Simulation summary

Crystal & Space group & Case & Functional & Remark & Result & experimental value \\
\hline
TaMoC$_{2}$ & P-6m2 & shear strain of +6.75% between the [0001] and [11-20] directions & PBEsol+DMFT & - & electronic specific heat coefficient 4.844 mJ/(mol K²) & - \\
ScMn$_{3}$Pt$_{12}$ & P4/mmm & - & r2SCAN & - & E$_{hull}$ 3 meV per atom; cohesive energy E$_{c}$ 5.78 eV atom⁻¹; D(E$_{F}$) 0.75 per eV per atom; band value of the electronic specific heat coefficient 28.3 mJ/(mol K²); mass per unit volume 17.48 g/cm3; energy of formation including the spin-orbit interaction -0.637 eV atom⁻¹ & - \\
Ti$_{5}$N$_{3}$H$_{2}$ & R-3m & - & r2SCAN & - & E$_{hull}$ 59 meV per atom; cohesive energy E$_{c}$ 5.62 eV atom⁻¹; D(E$_{F}$) 0.47 per eV per atom; band value of the electronic specific heat coefficient 11.2 mJ/(mol K²); mass per unit volume 5.02 g/cm3 & - \\
Zr$_{3}$Ru$_{2}$Ag & P4/mmm & - & r2SCAN & - & E$_{hull}$ 61 meV per atom; cohesive energy E$_{c}$ 5.88 eV atom⁻¹; D(E$_{F}$) 0.57 per eV per atom; band value of the electronic specific heat coefficient 8.04 mJ/(mol K²); mass per unit volume 8.84 g/cm3 & - \\
D03 Cu$_{3}$Al & - & - & PBEsol & - & lowest optical-branch frequency at the BZ center (negative for an imaginary mode) 161.6 cm-1; average linear thermal expansion coefficient at 300 K 16.55 10⁻⁶/K; Grüneisen parameter at 300 K 2.376; constant-pressure heat capacity at 300 K 96.60 J/(mol K); entropy S at T = 298.15 K 131.68 J/(mol K) & Cu3Al (phase not stated): heat capacity 96.4 J/(mol K) (298 K) \\
Sc$_{2}$InC & P6$_{3}$/mmc & - & r2SCAN & - & E$_{hull}$ 4 meV per atom; cohesive energy E$_{c}$ 5.20 eV atom⁻¹; D(E$_{F}$) 0.26 per eV per atom; band value of the electronic specific heat coefficient 2.44 mJ/(mol K²); mass per unit volume 4.85 g/cm3 & - \\
Mg$_{3}$Ir$_{3}$Ga$_{2}$B & P-62m & - & r2SCAN & - & E$_{hull}$ 97 meV per atom; cohesive energy E$_{c}$ 4.73 eV atom⁻¹; D(E$_{F}$) 0.35 per eV per atom; band value of the electronic specific heat coefficient 7.38 mJ/(mol K²); mass per unit volume 10.55 g/cm3; energy of formation including the spin-orbit interaction -0.450 eV atom⁻¹ & - \\
CaPdIn & Pnma & - & r2SCAN & - & constant-volume heat capacity (Cv, 50 K) 32.4 J/(mol K); constant-volume heat capacity (Cv, 100 K) 57.9 J/(mol K); constant-volume heat capacity (Cv, 200 K) 69.9 J/(mol K); constant-volume heat capacity (Cv, 298 K) 72.6 J/(mol K); constant-volume heat capacity (Cv, 600 K) 74.4 J/(mol K); constant-volume heat capacity (Cv, 1000 K) 74.7 J/(mol K) & - \\
VFeNi$_{14}$ & P4/mmm & - & r2SCAN & - & E$_{hull}$ 32 meV per atom; cohesive energy E$_{c}$ 4.71 eV atom⁻¹; D(E$_{F}$) 1.17 per eV per atom; band value of the electronic specific heat coefficient 44.0 mJ/(mol K²); mass per unit volume 9.00 g/cm3 & - \\
RhPt$_{7}$B$_{3}$ & Cm & - & r2SCAN & - & E$_{hull}$ 27 meV per atom; cohesive energy E$_{c}$ 6.05 eV atom⁻¹; D(E$_{F}$) 0.45 per eV per atom; band value of the electronic specific heat coefficient 11.8 mJ/(mol K²); mass per unit volume 17 g/cm3; energy of formation including the spin-orbit interaction -0.220 eV atom⁻¹ & - \\
YRh(BO$_{3}$)$_{2}$ & R-3 & - & r²SCAN, quasi-harmonic to first order, at constant pressure, with the electrons' part, if any & - & r2SCAN isobaric heat capacity at 300 K 156 J/(mol K) & - \\
CaMn4Al8 & I4/mmm & - & r2SCAN & - & constant-volume heat capacity (Cv, 50 K) 38 J/(mol K); constant-volume heat capacity (Cv, 100 K) 147 J/(mol K); constant-volume heat capacity (Cv, 200 K) 256 J/(mol K); constant-volume heat capacity (Cv, 298 K) 291 J/(mol K); constant-volume heat capacity (Cv, 600 K) 316 J/(mol K); constant-volume heat capacity (Cv, 1000 K) 321 J/(mol K) & - \\
MgSi5 & P31m & - & PET-MAD, harmonic, at constant volume, on a structure that the potential relaxed and DFT didn't & - & constant-volume heat capacity C$_{V}$ at 298 K (MLIP, harmonic approximation) 123.6 J/(mol K) & - \\
Y$_{3}$GaS$_{6}$ & Cmc2$_{1}$ & - & r2SCAN & - & constant-volume heat capacity (Cv, 50 K) 53 J/(mol K); constant-volume heat capacity (Cv, 100 K) 132 J/(mol K); constant-volume heat capacity (Cv, 200 K) 205 J/(mol K); constant-volume heat capacity (Cv, 298 K) 227 J/(mol K); constant-volume heat capacity (Cv, 600 K) 244 J/(mol K); constant-volume heat capacity (Cv, 1000 K) 247 J/(mol K) & - \\
SrNi2P2 & I4/mmm & - & PBEsol+DMFT & - & electronic specific heat coefficient 8.035 mJ/(mol K²) & - \\
Ca2Ag5Zn & Cmcm & - & r2SCAN & - & E$_{hull}$ 64 meV per atom; cohesive energy E$_{c}$ 2.68 eV atom⁻¹; D(E$_{F}$) 0.36 per eV per atom; band value of the electronic specific heat coefficient 6.80 mJ/(mol K²); mass per unit volume 6.48 g/cm3 & - \\
MgFeRu$_{2}$C & P4/mmm & - & r2SCAN & - & E$_{hull}$ 61 meV per atom; cohesive energy E$_{c}$ 5.30 eV atom⁻¹; D(E$_{F}$) 0.75 per eV per atom; band value of the electronic specific heat coefficient 8.80 mJ/(mol K²); mass per unit volume 7.75 g/cm3 & - \\
BaNiSn$_{2}$ & Cmmm & - & r2SCAN & - & E$_{hull}$ 59 meV per atom; cohesive energy E$_{c}$ 3.79 eV atom⁻¹; D(E$_{F}$) 0.58 per eV per atom; band value of the electronic specific heat coefficient 5.48 mJ/(mol K²); mass per unit volume 6.82 g/cm3; energy of formation including the spin-orbit interaction -0.488 eV atom⁻¹ & - \\
V$_{2}$InN & P6$_{3}$/mmc & - & PBEsol+DMFT & - & electronic specific heat coefficient 9.548 mJ/(mol K²) & - \\
glassy 66.7SiO$_{2}$-16.7K$_{2}$O-16.7P$_{2}$O$_{5}$ (mol%) & - & - & r²SCAN+rVV10 & a learned potential made the glass & phonon entropy S$_{ph}$ (T = 300 K) 2.13 k_B per atom; zero-point energy (ZPE) 95.5 meV per atom & - \\
Pd$_{3}$PtIn$_{4}$ & R3 & - & r2SCAN & - & E$_{hull}$ 25 meV per atom; cohesive energy E$_{c}$ 4.02 eV atom⁻¹; D(E$_{F}$) 0.30 per eV per atom; band value of the electronic specific heat coefficient 5.76 mJ/(mol K²); mass per unit volume 11.3 g/cm3; energy of formation including the spin-orbit interaction -0.560 eV atom⁻¹ & - \\
Sc$_{2}$TiZnN & P4/mmm & - & PBEsol+DMFT & - & electronic specific heat coefficient 6.350 mJ/(mol K²) & - \\
glassy B$_{78}$H$_{22}$ (ρ = 1.967 g/cm³) & - & - & r²SCAN+rVV10 & a learned potential made the glass; the alloy has partly unmixed & phonon entropy S$_{ph}$ (T = 300 K) 0.744 k_B per atom; zero-point energy (ZPE) 154 meV per atom & - \\
Ru$_{3}$GaC & Pm-3m & - & PBEsol+DMFT & - & electronic specific heat coefficient 19.275 mJ/(mol K²) & - \\
KLi$_{2}$P & Pmmn & - & r²SCAN, harmonic & - & ratio of the frequencies just above and just below the lowest phonon gap in r2SCAN (1 for a gapless spectrum) 1; zero-point energy (r2SCAN) 45.9 meV per atom; r2SCAN phonon entropy S$_{ph}$(298 K) 108.4 J/(mol K) & - \\
CaPdPt$_{2}$B & P4/mmm & - & r2SCAN & - & E$_{hull}$ 88 meV per atom; cohesive energy E$_{c}$ 5.43 eV atom⁻¹; D(E$_{F}$) 0.45 per eV per atom; band value of the electronic specific heat coefficient 5.30 mJ/(mol K²); mass per unit volume 11.59 g/cm3; energy of formation including the spin-orbit interaction -0.654 eV atom⁻¹ & - \\
Hf$_{2}$PdSi$_{2}$ & C2/m & - & PBEsol+DMFT & - & electronic specific heat coefficient 4.900 mJ/(mol K²) & - \\
Y$_{3}$ZnSi$_{2}$ & Pnma & - & r2SCAN & - & E$_{hull}$ 16 meV per atom; cohesive energy E$_{c}$ 4.59 eV atom⁻¹; D(E$_{F}$) 0.44 per eV per atom; band value of the electronic specific heat coefficient 6.18 mJ/(mol K²); mass per unit volume 4.73 g/cm3 & - \\
C$_{2}$HN$_{3}$ & Cmc2$_{1}$ & - & r2SCAN & - & constant-volume heat capacity (Cv, 50 K) 0.6 J/(mol K); constant-volume heat capacity (Cv, 100 K) 4.2 J/(mol K); constant-volume heat capacity (Cv, 200 K) 24.0 J/(mol K); constant-volume heat capacity (Cv, 298 K) 48.0 J/(mol K); constant-volume heat capacity (Cv, 600 K) 98.4 J/(mol K); constant-volume heat capacity (Cv, 1000 K) 124.2 J/(mol K) & - \\
SmCoGe & Pnma & - & r2SCAN & - & E$_{hull}$ 59 meV per atom; D(E$_{F}$) 0.66 per eV per atom; band value of the electronic specific heat coefficient 4.65 mJ/(mol K²); mass per unit volume 8.42 g/cm3; net magnetic moment excluding 4f moments 0.00 μB per formula unit & - \\
KNiCoTe$_{2}$ & I-4m2 & double counting: fixed, bands: pbesol, kelvin: 600 & PBEsol+DMFT at 600 K with a fixed double counting & - & magnetic-ion share of the DMFT DOS at the gap edge where that share is smaller (0 if gapless or if a wide band sets the gap) 0.00 %; electronic heat capacity coefficient by DMFT 29.5 mJ/(mol K²) & - \\
Zr$_{2}$CoGa$_{8}$ & P4/mmm & - & r2SCAN & - & E$_{hull}$ 9 meV per atom; cohesive energy E$_{c}$ 3.97 eV atom⁻¹; D(E$_{F}$) 0.36 per eV per atom; band value of the electronic specific heat coefficient 9.2 mJ/(mol K²); mass per unit volume 7.41 g/cm3 & - \\